Ni2CuZn (Cm) | r2SCAN meta-GGA | Ni 3d electron count per atom (filled states) 9.0 | mean energy of the filled nickel 3d states measured from the Fermi level -1.62 eV | Cu 3d electron count per atom (filled states) 9.8 | mean energy of the filled copper 3d states measured from the Fermi level -3.11 eV | Zn 3d electron count per atom (filled states) 10 | mean energy of the filled zinc 3d states measured from the Fermi level -7.52 eV
Tl4TeCl2 (I-42d) | r2SCAN+rVV10 | Tl 6s electron count per atom (filled states) 1.8 | normalized first moment of the occupied Tl 6s projected density of states about the VBM -4.75 eV | Tl 6p electron count per atom (filled states) 1.0 | Te 5s electron count per atom (filled states) 1.7 | normalized first moment of the occupied Te 5s projected density of states about the VBM -10.21 eV | Te 5p electron count per atom (filled states) 4.4